Pd4Ag3 in I4/mmm / r2SCAN / Pd 4d PDOS per atom integrated over occupied states 9.4 / occupied Pd 4d band center relative to the Fermi level -2.15 eV / Ag 4d PDOS per atom integrated over occupied states 9.9 / occupied Ag 4d band center relative to the Fermi level -4.39 eV